Calculated properties

r²SCAN+rVV10 gives AsNa (P2₁2₁2₁, #19) a conventional cell volume (Z = 8) of 378.4 Å³.